Calculations on VBrF2 (I41/amd, #141) with r²SCAN+U yield a unit cell volume of 648.3 Å³ and a number of formula units Z of 8.
With GFN1-xTB (tight binding), we obtain for Ga2Al2PAs3 (P3m1, #156) a unit cell volume of 180.8 Å³ and a number of formula units Z of 1.
Calculations on SnGa4S7 (Pc) with DFT-r2SCAN yield a unit cell volume (24 atoms) of 561.9 Å³.
Calculations on Sc3In2N5 (I4/mmm, #139) with DFT (LDA) yield a unit cell volume of 229.9 Å³ and a number of formula units Z of 2.
Calculations on HfZrPd2Cu2In2 (P-4m2, #115) with PET-MAD-S 1.6 (machine-learned potential) yield a unit cell volume of 135.8 Å³ and a number of formula units Z of 1.
With DFT-PBEsol, we obtain for GeCu2O4 (C2/c, #15) a unit cell volume of 307.4 Å³, a number of formula units Z of 4 and a volume per atom of 10.98 Å³.
With r²SCAN+U+rVV10, we obtain for Na2Li3Fe5O10 (P21/m, #11) a unit cell volume (40 atoms) of 384.4 Å³.
Calculations on Sc3GaSi (Pm-3m, #221) with DFT-r2SCAN yield a unit cell volume (Z = 1) of 121.8 Å³.
Calculations on (As4SeS2)(As4S3)2 (P-1, #2) with r²SCAN+D4 yield a unit cell volume of 1147 Å³ and a number of formula units Z of 2.
Calculations on RhSiSb (P4/nmm) with r²SCAN+rVV10 yield a unit cell volume (Z = 2) of 105.2 Å³.
With DFT (LDA), we obtain for PbSiPAs (R3m, #160) a unit cell volume (hexagonal axes, 12 atoms) of 270.9 Å³ and a volume per atom of 22.57 Å³.
Calculations on Ti4S3Se3Te2 (Pm, #6) with PBE+D3(BJ) yield a unit cell volume (12 atoms) of 255.2 Å³.
With r²SCAN+rVV10, we obtain for CdAsP (C2, #5) a unit cell volume of 280.8 Å³, a number of formula units Z of 4 and a volume per atom of 23.40 Å³.
With DFT-r2SCAN, we obtain for CeMg8Zn (C2/m) a unit cell volume of 896.8 Å³ and a number of formula units Z of 4.
Calculations on HgCdO2 (R-3m) with r²SCAN+rVV10 yield a unit cell volume (hexagonal axes) of 193.4 Å³ and a number of atoms in the cell of 12.
Calculations on MgZn3S4 (P-43m, #215) with DFT-HSE06 yield a unit cell volume of 164.9 Å³ and a number of formula units Z of 1.